According to PET-OMat-S (machine-learned potential), Sn2GaPtBa (I4mm, tetragonal) has a volume of the conventional unit cell (Z = 2) of 259.5 Å³. According to r2SCAN+rVV10, MoO2IBr (Cc, monoclinic) has a unit-cell volume of 469.6 Å³ and a number of formula units Z of 4. At the r²SCAN level, MoHoCa2O6 (P2_1/c, monoclinic) shows a volume of the conventional unit cell of 256.2 Å³, a number of atoms in the cell of 20 and a volume per atom of 12.81 Å³. At the r2SCAN+rVV10 level, chalcopyrite CdGeP2 (I-42d, tetragonal) shows a cell volume (Z = 4) of 355.5 Å³.